Computed values

Pb<sub>2</sub>O<sub>3</sub> (dilead trioxide) (space group P2<sub>1</sub>/c, No. 14) (geometry: r2SCAN) was studied in DD-RSH-CAM with spin-orbit coupling, where its calculated band gap E<sub>g</sub> equals 2.4 eV.
Ti<sub>2</sub>HgCl<sub>4</sub> (space group C2/m, No. 12) (external pressure of 0.5 GPa) was studied in PET-OMAD-S+D3(BJ) (machine-learned potential), where its lowest zone-centre optic mode frequency (negative when imaginary) equals 17.38 cm-1.